At the r2SCAN+D3(BJ) level, orthorhombic Ba$_3$O [Cmme] shows a unit cell volume (Z = 4) of 873.3 Å³.
At the r2SCAN level, orthorhombic Rb$_3$MnFeSe$_4$ [Cmm2] shows a unit cell volume (18 atoms) of 600.8 Å³.